Within r2SCAN, F migration by the interstitial mechanism in HfZrO4 (ordered ferroelectric, charge -1) (remark: this method missed its lab check) is found to have a diffusion barrier along [0 0 1] of 0.81 eV.
Within HSE06, Be migration by the interstitial mechanism in TiO2 (space group P42/mnm) (rutile, charge +2) is found to have a migration energy barrier along the [0 0 1] direction of 0.53 eV.
N migration by the vacancy mechanism in BeO (wurtzite, on O's site, paired with a vacancy of O, charge +1) was studied in RPA+ on HSE06's orbitals (remark: this method missed its lab check), where its migration barrier in the (0 0 1) plane equals 2.55 eV.
Within HSE06, migration of the Sn interstitial in ordered zinc-blende In0.5Ga0.5As (space group No. 115) (q = +2) (remark: In r2SCAN a form with the displaced host atom further from the guest, or the host further rearranged, lies up to 0.1 eV below the lowest compact form) is found to have a migration barrier in the (0 0 1) plane of 0.94 eV.